DFT results

With HSEsol, we obtain for Mg4Cu2In (R-3m, rhombohedral) (remark: doubtful: the k-mesh, or the interpolation on it, may be too coarse) a density of states within about 0.2 eV of the Fermi level of 0.303 states/eV per atom.
Calculations on Na2CrF4 (P21/c, monoclinic) (T = 300 K) with r²SCAN+U yield a lattice thermal conductivity (a) of 2.1 W/(m K), a lattice thermal conductivity (b) of 1.8 W/(m K) and a lattice thermal conductivity (c) of 1.8 W/(m K).
With r²SCAN+rVV10, we obtain for NaGeBr3 (R3c, rhombohedral) a quadrupole coupling size (Ge) of 10.6 MHz, a highest NQR line (Ge) of 1.76 MHz, a field gradient Vzz (Br) of 26.0 ×10²¹ V/m², a field gradient's asymmetry (Br) of 0.23, a quadrupole coupling size (Br) of 194 MHz and a highest NQR line (Br) of 97.9 MHz.
With DFT (r2SCAN), we obtain for Ga 2p core electrons in zincblende GaSb (F-43m, cubic) (reference: gallium, in space group 64) a binding energy from the valence band top of 1116.82 eV, a binding energy shift of 0.42 eV, an initial state part of the shift of 0.04 eV and a screening part of the shift of 0.38 eV.
Calculations on BaMg3GeN4 (Cm, monoclinic) with DFT (r2SCAN) yield a vibrational free energy (50 K) of 67 meV/atom, a vibrational free energy (100 K) of 65 meV/atom, a vibrational free energy (200 K) of 57 meV/atom, a vibrational free energy (298 K) of 41 meV/atom, a vibrational free energy (600 K) of -43 meV/atom and a vibrational free energy (1000 K) of -210 meV/atom.
With BEEF-vdW, we obtain for Ta2Ni4Al3Ga3 (I4/mmm) a density of states within about 0.4 eV of the Fermi level of 0.440 states/eV per atom.
With hybrid DFT (HSE06), we obtain for RuMo2Te4 (P-1, triclinic) a calculated band gap of 0.39 eV.
Calculations on C13H9BF2N2O (Cc, monoclinic) with r²SCAN+rVV10 yield an electrons per atom (filled shells, O 2p) of 4.0, a band centre from the valence band top (filled shells, O 2p) of -5.59 eV, an electrons per atom (filled shells, N 2p) of 3.5, a band centre from the valence band top (filled shells, N 2p) of -5.42 eV, an electrons per atom (filled shells, F 2p) of 5.5 and a band centre from the valence band top (filled shells, F 2p) of -4.74 eV.
Calculations on V5Mo (P2/m, monoclinic) with DFT (r2SCAN) yield a density of 7.123 g/cm³, a mean distance to the nearest neighbour of 2.565 Å and a mean distance from Mo to its 8 nearest neighbours of 2.610 Å.
Calculations on Mn2Fe2BSbAs (P4/m, tetragonal) with DFT (r2SCAN) yield a shear modulus of 61 GPa and a Young's modulus of 154 GPa.
With DFT (r2SCAN), we obtain for Nb2O3 (C2/c, monoclinic) (T = 300 K) a median free path (heat carriers) of 80 nm, a median speed (heat carriers) of 3.9 km/s and a median lifetime (heat carriers) of 17 ps.
With r²SCAN+U, we obtain for Cu2V6O15 (P-1) an elastic constant (C24) of 22.7 GPa, an elastic constant (C25) of -0.6 GPa, an elastic constant (C26) of -2.1 GPa, an elastic constant (C34) of 16.8 GPa, an elastic constant (C35) of 4.5 GPa and an elastic constant (C36) of -5.4 GPa.
Calculations on MgZnSeS (R3m, rhombohedral) with DFT (r2SCAN) yield a hole mass (in the ab plane) of 0.54 m_e and a hole mass (along c) of 7.1 m_e.
With r²SCAN + SOC, we obtain for C3H4F3NO (P21/c) a valence spin splitting of 0.00 meV, a valence spin splitting coefficient α of 0.00 eV Å, a conduction spin splitting of 0.00 meV and a conduction spin splitting coefficient α of 0.00 eV Å.
With DFT (r2SCAN), we obtain for PdSc3O6 (R-3, rhombohedral) a mean electron mass of 12.00 m_e.
With HISS, we obtain for CuTe2 (Pnnm, orthorhombic) a volume of 25.2 Å³/atom.